Crystal  Space group  System  Functional  Energy of formation [eV]
CdZnSSe  R3m  neutral Zn vacancy (site 2 of 4), 48-atom cell, from the pure elements  r²SCAN  4.1
As2V3  P4/m, no. 83  Vac_As[0], As-rich chemical potentials, position 4j, (x, y, z) = (0.09, 0.25, 0)  r²SCAN  3.6